First-principles data

hexagonal Hf-Ni-Cu-Al compound Hf3Ni2CuAl3 (space group P-62m) was studied in r2SCAN meta-GGA, where its ρλ product along the least favorable axis equals 72.1 ×10⁻¹⁶ Ω m².
Within DFT-LDA, hexagonal Zr-Pt-Ga compound ZrPtGa (space group P63/mmc) (+0.75% strain applied along the [11-20] axis) is found to have a calculated band gap of 0.00 eV.
a hexagonal lanthanum manganese aluminum sulfide La3MnAlS7(10-10) slab (space group P63) was studied in r2SCAN meta-GGA, where its E_surf equals 0.76 J m⁻².
monoclinic copper palladium fluoride CuPd2F6 (space group C2/c) was studied in r2SCAN+U+rVV10, where its volume per atom equals 13.3 Å³ per atom.